The (20-3) surface of Te3Se (C2/m) was studied in r²SCAN+rVV10, where its work function equals 5.01 eV.